DFT results

HfNbVTiO8 (Pmmm, orthorhombic) was studied in r2SCAN meta-GGA (remark: another spin order may be lower), where its net moment equals 1.80 μB per formula unit.
Cs2Al2CH2Te3 (P2/c) was studied in r2SCAN meta-GGA, where its total spin moment per formula unit equals 0.00 μB.
Sr2Cd2P2Te (R-3m, rhombohedral) was studied in r2SCAN+rVV10, where its total spin moment per formula unit equals 0.00 μB.
VPtTe4 (P2/m) was studied in r2SCAN+D3(BJ) (remark: other calculations of this phase find no net moment), where its magnetic moment equals 1.78 μB per formula unit.